Simulation summary

Hg2AsCl2 (space group C2/m) by r²SCAN → formation energy per atom -0.57 eV/atom
Ti12In2SnSi (space group P-6m2) by r²SCAN → calculated band gap 0.00 eV
HfZrNi2Sn2 (space group R3m), +3% biaxial strain in the (11-20) plane by GW (G₀W₀@PBE) → calculated band gap 0.53 eV
LiMgSb (space group P42/mmc) by r²SCAN → formation energy per atom -0.66 eV/atom
VSn2 (space group Fddd) by GGA-PBEsol → theoretical density 8.13 g/cm³, density of states at the Fermi energy 0.71 per eV per atom
Ca(OH)Br (space group C2/m) by r²SCAN+rVV10 → theoretical density 3.22 g/cm³, energy relative to competing phases -65 meV per atom, cohesion energy 4.43 eV/atom
KTaO3 (space group Pm-3m), +1.2% biaxial strain in the (001) plane by PBE0@PBE → calculated band gap 4.52 eV [observed: unstrained KTaO3 (Pm-3m): band gap = 3.4 eV]
RbInTe2 (space group I-4m2) by r²SCAN+rVV10 → formation energy per atom -0.84 eV/atom
CsCuS (space group Cmcm) by r²SCAN+rVV10 → volume per atom 30.6 Å^3/atom
Sr2PtGaGe2 (space group P-6m2) by r²SCAN+rVV10 → spin polarization P of the electric current (P < 0 for minority spin) 0.0 %, RMS Fermi velocity vF,rms 6.07 10⁵ m/s, ħω_p (minimum over directions) 0.83 eV, ρ × λ 28.6 10⁻¹⁶ Ω m², (ρλ)_min (best transport axis) 20.3 10⁻¹⁶ Ω m², ρλ along the worst axis 152.0 10⁻¹⁶ Ω m²
As2Te2Se (space group Cm) by HSE → calculated band gap 1.61 eV [observed: As2Te2Se (amorphous): optical gap = 0.83 eV (298 K, photon energy where absorption coefficient is about 8 cm-1, optical transmission)]
MoCu (space group P4/mmm) by GGA-PBEsol → lowest ω_opt(Γ) (< 0 if imaginary) 166.5 cm-1